At the GGA-PBEsol level, SrInSnH (P3m1) shows a unit cell volume (4 atoms) of 94.15 Å³.
According to MACE-MPA-0 (machine-learned potential), cubic SnBaO3 (Pm-3m) has a unit cell volume (5 atoms) of 73.25 Å³ and a volume per atom of 14.65 Å³.
According to GGA-PBE, ZnHgCdS3 (P3m1) has a unit cell volume of 292.1 Å³ and a number of atoms in the cell of 12.
At the HSE level, AlGaInP3 (Cmc21) shows a unit cell volume of 529.4 Å³, a number of formula units Z of 4 and a volume per atom of 22.06 Å³.
At the GGA-PBE level, InMnAs (P4/nmm) shows a unit cell volume (6 atoms) of 136.1 Å³.
At the r2SCAN+U level, Fe7Si4O16 (P21/c) shows a unit cell volume (54 atoms) of 592.9 Å³.
At the r2SCAN+U level, CrGa3O6 (P-4m2) shows a unit cell volume (Z = 4) of 420.0 Å³ and a volume per atom of 10.50 Å³.
According to r²SCAN, HgCdSe2 (Imma) has a unit cell volume of 760.7 Å³ and a number of formula units Z of 8.
According to GGA-PBEsol, PdNbGeSi (Pmn21) has a unit cell volume of 128.7 Å³, a number of formula units Z of 2 and a volume per atom of 16.09 Å³.
According to r²SCAN, CuAgY2O4 (P-1) has a unit cell volume (8 atoms) of 121.1 Å³.
According to revPBE, Hf5SiN8 (F-43m) has a unit cell volume (Z = 4) of 708.9 Å³ and a volume per atom of 12.66 Å³.
According to r2SCAN+rVV10, ordered BiBr1.5Cl1.5 (P-3) has a unit cell volume (16 atoms) of 472.3 Å³ and a volume per atom of 29.52 Å³.
According to r²SCAN, Sn2CdSrO6 (R3) has a unit cell volume (hexagonal axes) of 414.3 Å³ and a number of formula units Z of 3.
At the HSE level, Al3Co3Si (R-3m) shows a unit cell volume (hexagonal axes) of 259.0 Å³ and a number of atoms in the cell of 21.
According to r2SCAN+rVV10, C11H8N2 (Cc) has a unit cell volume (84 atoms) of 779.5 Å³.
At the PET-OMAD-S (machine-learned potential) level, In2GaAs2Bi (Cm) shows a unit cell volume (Z = 2) of 348.8 Å³ and a volume per atom of 29.06 Å³.
At the vdW-DF3-opt1 level, SnHfS2Te2 (P-3m1) shows a unit cell volume of 154.0 Å³ and a number of formula units Z of 1.
According to r²SCAN, Ir2Nb7B10 (Cmmm) has a unit cell volume of 405.8 Å³ and a number of atoms in the cell of 38.
According to r²SCAN, cubic Mg2Ge has a unit cell volume (Z = 4) of 256.6 Å³.
According to HSE, Ga2B4As3Sb3 (P3m1) has a unit cell volume (12 atoms) of 225.0 Å³ and a volume per atom of 18.75 Å³.
At the PET-OMAD-S (machine-learned potential) level, NbSb2 (C2/m) shows a unit cell volume (Z = 4) of 266.2 Å³.
At the GGA-PBEsol level, NiSi (Pmmn) shows a unit cell volume (4 atoms) of 45.18 Å³ and a volume per atom of 11.29 Å³.
At the GGA-PBEsol level, V7Si (I4/mmm) shows a unit cell volume of 205.3 Å³ and a number of atoms in the cell of 16.
At the r2SCAN+rVV10 level, La3Sb (Pm-3m) shows a unit cell volume (4 atoms) of 122.9 Å³ and a volume per atom of 30.72 Å³.
According to GGA-PBE, Nb2SiTe4 (Pbam) has a unit cell volume of 441.0 Å³ and a number of formula units Z of 2.
At the HISS level, CdSr2B2O6 (C2/m) shows a unit cell volume (22 atoms) of 269.1 Å³.
According to r2SCAN+rVV10, Ge2PoI2 (R3m) has a unit cell volume (hexagonal axes, 15 atoms) of 511.4 Å³.
At the r²SCAN level, IrLaCa2Sr (C2/m) shows a unit cell volume of 733.6 Å³, a number of formula units Z of 4 and a volume per atom of 36.68 Å³.
According to r²SCAN, YCuSn2 (P4/nmm) has a unit cell volume of 179.4 Å³ and a number of formula units Z of 2.
At the GGA-PBEsol level, Sc2AuZnGe2 (Pmm2) shows a unit cell volume (6 atoms) of 103.6 Å³.
At the PET-MAD-S 1.6 (machine-learned potential) level, AlZnCuSb2 (Pmmm) shows a unit cell volume of 105.4 Å³ and a number of atoms in the cell of 5.
At the GGA-PBEsol level, Pb4Ni3 (R-3m) shows a unit cell volume (hexagonal axes) of 422.2 Å³ and a number of atoms in the cell of 21.